Calculated properties

La$_{2}$S$_{3}$ (space group P$\bar{4}$m2), ISPIN = 1 by r2SCAN+rVV10 -> mass density 4.77 g/cm3, cohesion energy 6.01 eV per atom [observed: La2S3 (phase not stated): density = 4.91 g/cm³ (284 K), cohesive energy = 683.6 kcal/mol]